Simulation summary

formula, symmetry, functional, result
calcium-ferrite-type CaGa2O4, -, r2SCAN, average self-force constant of Ca 169 N/m; average self-force constant of Ga 263 N/m; average self-force constant of O 207 N/m
orthorhombic SrHgGeSe4, "Ama2, no. 40", r2SCAN+rVV10, average self-force constant of Sr 57 N/m; average self-force constant of Hg 72 N/m; average self-force constant of Ge 218 N/m; average self-force constant of Se 107 N/m
trigonal YTiSbO6, "P-31c, no. 163", r2SCAN, average self-force constant of Y 172 N/m; average self-force constant of Ti 336 N/m; average self-force constant of Sb 603 N/m; average self-force constant of O 218 N/m
tetragonal BaCaSc2F10, "I4/mmm, no. 139", r2SCAN, average self-force constant of Ba 87 N/m; average self-force constant of Ca 160 N/m; average self-force constant of Sc 269 N/m; average self-force constant of F 110 N/m